DFT results

1. monoclinic ZrO2, complex formed by a substitutional Sr impurity at the Zr site and the H interstitial (Sr_Zr–H_i): DFT-r2SCAN metastable acceptor level (-/0) above Ev 0.29 eV, metastable triple acceptor level (3-/2-) above Ev 2.75 eV
2. polar orthorhombic HfO2 (Pca21), complex formed by a substitutional Sc impurity at the Hf site and a substitutional Ti impurity at the Hf site (Sc_Hf–Ti_Hf): DFT-r2SCAN (remark: some electrons of Sc_Hf–Ti_Hf(-6) may be the host's own; Sc_Hf–Ti_Hf(-6) may not be converged) metastable transition level (6-/5-) above Ev 5.04 eV
3. CaF2 (Fm-3m), O on F's site next to O on F's site: DFT-HSE06 metastable acceptor level (-/0) above Ev 5.45 eV, metastable acceptor level (-/0) below Ec 4.00 eV, metastable double acceptor level (2-/-) above Ev 5.21 eV, metastable double acceptor level (2-/-) below Ec 4.24 eV
4. monoclinic Ga2O3, complex formed by a substitutional Al impurity at the Ga site and a substitutional N impurity at the O site (Al_Ga–N_O): DFT-HSE06 (remark: Al_Ga–N_O(+3) has rearranged away from the named sites) metastable triple donor level (2+/3+) above Ev 1.77 eV, metastable triple donor level (2+/3+) below Ec 2.42 eV